DFT results

| Formula | Space group | Functional | Remark | Result |
|---|---|---|---|---|
| Na2Cd11 | Pm-3 | DFT-r2SCAN | - | volume of the unit cell (39 atoms) 887.6 Å³ |
| cubic Ca2HfZrO6 | Fm-3m, no. 225 | DFT-PBE | - | volume of the unit cell 561.6 Å³; number of formula units Z 4 |
| hexagonal ErRhSn | P-62m, no. 189 | DFT-r2SCAN | - | volume of the unit cell (Z = 3) 183.6 Å³; volume per atom 20.40 Å³ |
| Fr2Mn2BrCl5 | Amm2 | DFT-PBEsol | not the ground state | volume of the unit cell (20 atoms) 583.8 Å³ |
| rhombohedral Mn2Rh4Se3S5 | R3m, no. 160 | DFT-r2SCAN | - | volume of the unit cell (hexagonal axes, 42 atoms) 796.7 Å³ |
| cubic ZrCoPtIn | F-43m, no. 216 | DFT-r2SCAN | - | volume of the unit cell 273.0 Å³; number of atoms in the cell 16; volume per atom 17.06 Å³ |
| orthorhombic AgMoO2(AsO4) | Pca21, no. 29 | r²SCANh | - | volume of the unit cell (72 atoms) 998.6 Å³; volume per atom 13.87 Å³ |
| YZr3C2S2 | P3m1 | PET-MAD-S 1.6 (machine-learned potential) | - | volume of the unit cell 130.5 Å³; number of formula units Z 1 |
| rhombohedral Mg3InGe8 | R-3m, no. 166 | DFT-PBEsol | - | volume of the unit cell (hexagonal axes, 36 atoms) 769.0 Å³ |
| monoclinic MnRhIr3 | Cm, no. 8 | DFT-r2SCAN | - | volume of the unit cell 278.8 Å³; number of formula units Z 4; volume per atom 13.94 Å³ |
| rhombohedral Ti5Si | R32, no. 155 | DFT-r2SCAN | - | volume of the unit cell (hexagonal axes, Z = 3) 291.0 Å³; volume per atom 16.17 Å³ |
| trigonal NaIrSe2 | P-3m1, no. 164 | DFT (LDA) | - | volume of the unit cell 79.62 Å³; number of atoms in the cell 4 |
| orthorhombic CsNa2Bi | Pmmn, no. 59 | HSE12s | - | volume of the unit cell 326.1 Å³; number of atoms in the cell 8; volume per atom 40.76 Å³ |
| hexagonal MgZnSSe | P63mc, no. 186 | DFT (LDA) | - | volume of the unit cell 173.7 Å³; number of formula units Z 2 |
| Cs2MgZnAg2S4 | C222 | DFT-HSE06 | - | volume of the unit cell 553.9 Å³; number of atoms in the cell 20; volume per atom 27.70 Å³ |
| monoclinic NaLiMgZrSe4 | P2/m, no. 10 | DFT-r2SCAN | - | volume of the unit cell (8 atoms) 175.6 Å³ |
| CrMoN2 | P63/mmc | DFT-r2SCAN | - | volume of the unit cell (Z = 2) 72.09 Å³ |
| monoclinic Cs2KHTe2O8 | C2/m, no. 12 | MACE-MPA-0 (machine-learned potential) | - | volume of the unit cell (28 atoms) 595.3 Å³ |
| cubic CoNiAl2 | Fm-3m, no. 225 | GAM | - | volume of the unit cell 190.0 Å³; number of atoms in the cell 16; volume per atom 11.87 Å³ |
| monoclinic CaFeSi2O6 | C2/c, no. 15 | revPBE | - | volume of the unit cell (Z = 4) 473.2 Å³ |
| tetragonal Ca2AgAu4Al3 | P-4m2, no. 115 | DFT-r2SCAN | - | volume of the unit cell 206.4 Å³; number of formula units Z 1 |
| tetragonal NbCrC | P4/nmm, no. 129 | DFT-PBEsol | - | volume of the unit cell (Z = 2) 67.98 Å³ |
| orthorhombic Y4NiSn8 | Pmm2, no. 25 | DFT-PBE | - | volume of the unit cell 328.1 Å³; number of atoms in the cell 13; volume per atom 25.24 Å³ |
| tetragonal Pb2ScTaO6 | P4/mmm, no. 123 | DFT-HSE06 | - | volume of the unit cell (Z = 1) 134.1 Å³ |